First-principles data

rynersonite (calcium metatantalate); r2SCAN meta-GGA; D$_{calc}$ 7.41 g/cm3; energy relative to competing phases -29 meV/atom; E$_{coh}$ per atom 7.18 eV/atom
F$_{16}$Li$_{14}$Mg (space group I4/mmm, No. 139); r2SCAN meta-GGA; D$_{calc}$ 2.71 g/cm3; energy relative to competing phases 19 meV/atom; E$_{coh}$ per atom 4.44 eV/atom
FrAu (space group Pm-3m); r2SCAN meta-GGA; D$_{calc}$ 8.52 g/cm3; energy relative to competing phases 8 meV/atom
BeReTa (space group Cmcm, No. 63); r2SCAN meta-GGA; D$_{calc}$ 14.98 g/cm3; energy relative to competing phases 210 meV/atom; E$_{coh}$ per atom 6.71 eV/atom; DOS at the Fermi level 0.39 per eV per atom
TiFe5 (space group Cmmm); r2SCAN meta-GGA; D$_{calc}$ 7.44 g/cm3
CaO$_{6}$W$_{2}$ (space group P1, No. 1); r²SCAN+U; D$_{calc}$ 7.35 g/cm3
rock-salt strontium oxide, +2.25% uniaxial strain along [001]; r2SCAN meta-GGA; D$_{calc}$ 4.916 g/cm3; mean nearest-neighbour (NN) spacing 2.573 Å; minimum distance from Sr to its nearest neighbors 2.573 Å; longest Sr–neighbour distance in the first coordination sphere 2.643 Å; average lateral strain -0.441 %; vs experimental value: unstrained SrO (Fm-3m): density = 5.02 g/cm³
H$_{3}$NbSe$_{6}$Ta$_{2}$ (space group Cm, No. 8); HSE06+D3; D$_{calc}$ 7.691 g/cm3; mean nearest-neighbour (NN) spacing 2.286 Å; lattice parameter a 5.880 Å; b-axis lattice constant 10.18 Å; length of lattice vector c 7.000 Å; β (conventional cell) 106.3 deg
AgBa$_{8}$Pd$_{2}$ (space group C2/m, No. 12); r2SCAN meta-GGA; D$_{calc}$ 4.18 g/cm3
O$_{32}$PtSi$_{15}$ (space group C2/m, No. 12); r²SCAN0; D$_{calc}$ 5.00 g/cm3; energy relative to competing phases 147 meV/atom
Si$_{24}$Se$_{50}$Te$_{26}$ glass; r²SCAN+rVV10 (remark: a learned potential made the glass); material density 4.00 g/cm3
amorphous Zr64Si36 oxide; r²SCAN+rVV10 (remark: a learned potential made the glass); material density 4.37 g/cm3
Al$_{4}$GaMo (space group P6$_{3}$22, No. 182); r2SCAN meta-GGA; D$_{calc}$ 4.98 g/cm3; energy relative to competing phases 60 meV/atom; E$_{coh}$ per atom 4.00 eV/atom; DOS at the Fermi level 0.14 per eV per atom
Sb$_{58}$Ge$_{5}$S$_{28}$Se$_{9}$ glass; r²SCAN+rVV10 (remark: a learned potential made the glass); material density 5.107 g/cm3; tensile modulus 26.223 GPa; average number of nearest neighbors per atom 2.767; mean bond length 2.675 Å; formation energy per atom (E$_{form}$) -0.057 eV/atom
AlFe$_{2}$Zn (space group I4/mmm, No. 139); r2SCAN meta-GGA; D$_{calc}$ 6.66 g/cm3; E$_{coh}$ per atom 3.73 eV/atom; DOS at the Fermi level 0.495 per eV per atom
CaGa$_{4}$Zn$_{2}$ (space group I4/mmm, No. 139); r2SCAN meta-GGA; D$_{calc}$ 5.804 g/cm3; mean nearest-neighbour (NN) spacing 2.642 Å; lattice parameter a 7.362 Å; length of lattice vector c 4.748 Å; mean bond length between the Zn site and its 10 nearest neighbours 2.813 Å